compound & symmetry & system & theory & result \\
\hline
tetragonal Al4 Co5 Ni1 Ti2 & I4/mmm & +1.5% [001] uniaxial strain, lateral dimensions fixed & OFR2 & near-Fermi-level density of states (DOS, window half-width ≈ 0.4 eV) 0.709 states/eV per atom \\
rhombohedral Al1 Mg2 S8 Ti3 & R$\bar{3}$m & neutral S monovacancy (next to 1 Al, 1 Mg and 2 Ti), 28-site supercell & DFT (r2SCAN) & near-Fermi-level density of states (DOS, window half-width ≈ 0.4 eV) 0.326 states/eV per atom; spin polarization near the Fermi level 78.54 %; total magnetization of the cell 7.992 Bohr magnetons; highest spin magnetic moment among all atomic sites 1.100 Bohr magnetons \\